Within DFT-r2SCAN, Cu3AsSe4 [I-42m] (+3% shear strain between [110] and [001]) is found to have a lowest optical phonon at the zone centre (negative if imaginary) of 62.07 cm⁻¹.